Computed values

DFT (r2SCAN) run on N5 Sr1 V1 Zr2 (space group Imm2, #44) finished: mass density = 5.89 g/cm³, energy relative to competing phases = 91 meV/atom, atomisation energy per atom = 6.09 eV/atom
DFT (r2SCAN) run on Ni14 Si1 Ti1 (space group P4/mmm, #123) finished: mass density = 8.68 g/cm³
DFT (r2SCAN) run on Rh7Ni2 (space group P-31m) finished: mass density = 11.70 g/cm³, average nearest-neighbor distance ⟨d_NN⟩ = 2.622 Å, unit-cell edge length a = 4.600 Å, unit-cell edge length c = 6.485 Å, Rh-site bond length averaged over the 12 nearest neighbours = 2.657 Å
DFT (r2SCAN) run on Lu1 Mo1 N3 (space group C2/c, #15) finished: mass density = 7.04 g/cm³, energy relative to competing phases = -2 meV/atom, atomisation energy per atom = 5.93 eV/atom
DFT (r2SCAN) run on Ir5 Ru4 (space group R-3m, #166) finished: mass density = 18.12 g/cm³, energy relative to competing phases = 36 meV/atom, atomisation energy per atom = 6.77 eV/atom, density of states at the Fermi energy = 0.93 per eV per atom
DFT (r2SCAN) run on Ag1 Al1 Hg2 Te4 (space group I-42m, #121) finished: mass density = 6.57 g/cm³, energy relative to competing phases = 3 meV/atom, atomisation energy per atom = 2.37 eV/atom
r2SCAN+rVV10 run on Co1 Ir2 S5 (space group I-4, #82) finished: mass density = 7.04 g/cm³, energy relative to competing phases = 115 meV/atom, atomisation energy per atom = 4.87 eV/atom, density of states at the Fermi energy = 0.29 per eV per atom
DFT (r2SCAN) run on Ge64O (space group P-43m) finished: mass density = 5.27 g/cm³